Simulation summary

tetragonal thallium neptunium oxide (Tl4NpO5) (#87) was studied in r²SCAN+U, where its Np–O nearest-neighbor distance equals 2.03 Å and its Tl–O nearest-neighbor distance equals 2.53 Å.